Q: What does r2SCAN+rVV10 give for orthorhombic NiC₆N₂H₄Br₂ (Pmc2₁, no. 26)?
A: The monolayer total magnetic moment is 2 μB per formula unit, the layer thickness z_max − z_min from atomic coordinates is 9.34 angstrom, the repeat distance per layer in the bulk is 7.13 angstrom and the shortest interatomic distance between layers is 2.25 angstrom.